Q: What does r2SCAN+rVV10 give for Cs3Tl2AgBr9 in P-3m1?
A: The energy above hull is 0.0 meV/atom, the cohesive energy is 2.82 eV/atom, the states at Fermi level is 0.09 per eV per atom, the unenhanced Sommerfeld coefficient is 3.1 mJ/(mol K²), the density is 5.20 g/cm³ and the formation energy with spin-orbit coupling is -1.233 eV/atom.

Task: estimate the r2SCAN+rVV10 result for Sb17S27 in No. 1.
Answer: energy above hull 68 meV/atom, cohesive energy 3.21 eV/atom, states at Fermi level 0.16 per eV per atom, unenhanced Sommerfeld coefficient 16.3 mJ/(mol K²), density 4.37 g/cm³ and formation energy with spin-orbit coupling -0.230 eV/atom

Task: estimate the r2SCAN result for SnVSe2 in No. 166.
Answer: energy above hull 140 meV/atom, cohesive energy 3.87 eV/atom, states at Fermi level 0.57 per eV per atom, unenhanced Sommerfeld coefficient 5.40 mJ/(mol K²), density 5.82 g/cm³ and formation energy with spin-orbit coupling -0.620 eV/atom

Q: What does r2SCAN give for Hf3Rh2CuZn3 in P-62m?
A: The energy above hull is 12 meV/atom, the cohesive energy is 4.82 eV/atom, the states at Fermi level is 0.50 per eV per atom, the unenhanced Sommerfeld coefficient is 10.62 mJ/(mol K²), the density is 11.43 g/cm³ and the formation energy with spin-orbit coupling is -0.569 eV/atom.

Task: estimate the r2SCAN+U result for BaSr4Mo5O15 in No. 123.
Answer: energy above hull 29 meV/atom, states at Fermi level 0.12 per eV per atom, unenhanced Sommerfeld coefficient 7.2 mJ/(mol K²) and density 6.15 g/cm³

Q: What does r2SCAN give for BaCa2Rh in No. 63?
A: The energy above hull is 43 meV/atom, the cohesive energy is 3.15 eV/atom, the states at Fermi level is 0.60 per eV per atom, the unenhanced Sommerfeld coefficient is 5.68 mJ/(mol K²) and the density is 3.89 g/cm³.

Q: What does r2SCAN give for HfZr2Ni3PdAs4 in Pm?
A: The energy above hull is 42 meV/atom, the cohesive energy is 5.14 eV/atom, the states at Fermi level is 0.16 per eV per atom, the unenhanced Sommerfeld coefficient is 4.2 mJ/(mol K²), the density is 8.64 g/cm³ and the formation energy with spin-orbit coupling is -0.840 eV/atom.

Q: What does r2SCAN give for ScNbFe in Amm2?
A: The energy above hull is 144 meV/atom, the cohesive energy is 4.98 eV/atom, the states at Fermi level is 0.98 per eV per atom, the unenhanced Sommerfeld coefficient is 6.90 mJ/(mol K²) and the density is 6.15 g/cm³.

Task: estimate the r2SCAN result for LaNbIr2Al in No. 119.
Answer: energy above hull 9 meV/atom, cohesive energy 6.45 eV/atom, states at Fermi level 1.23 per eV per atom, unenhanced Sommerfeld coefficient 14.45 mJ/(mol K²), density 10.7 g/cm³ and formation energy with spin-orbit coupling -0.816 eV/atom

Q: What does r2SCAN give for VNi2B4 in No. 71?
A: The energy above hull is 0.0 meV/atom, the cohesive energy is 6.01 eV/atom, the states at Fermi level is 0.50 per eV per atom, the unenhanced Sommerfeld coefficient is 8.26 mJ/(mol K²) and the density is 6.38 g/cm³.

Task: estimate the r2SCAN+rVV10 result for MnVS4 in No. 10.
Answer: energy above hull 32 meV/atom, cohesive energy 4.35 eV/atom, states at Fermi level 0.25 per eV per atom, unenhanced Sommerfeld coefficient 3.54 mJ/(mol K²) and density 3.61 g/cm³

Task: estimate the r2SCAN+U result for PbFe2PaO8 in No. 119.
Answer: energy above hull 181 meV/atom, states at Fermi level 0.37 per eV per atom, unenhanced Sommerfeld coefficient 10.4 mJ/(mol K²), density 7.10 g/cm³ and formation energy with spin-orbit coupling -1.937 eV/atom